We ran DFT (PBEsol) on HfIrPdIn in F-43m and found that its unit cell volume is 271.9 Å³ and its number of atoms in the cell is 16.

When CaBi₂SiO₆ in P2₁/c is calculated with r2SCAN meta-GGA, the unit cell volume is 596.0 Å³, the number of atoms in the cell is 40 and the volume per atom is 14.90 Å³.

When AcTiO₃ in I4/mcm is calculated with r2SCAN meta-GGA, the unit cell volume is 256.8 Å³, the number of formula units Z is 4 and the volume per atom is 12.84 Å³.

When SnPbGe₂ in Pmc2₁ is calculated with r²SCAN+rVV10, the unit cell volume is 238.4 Å³ and the number of formula units Z is 2.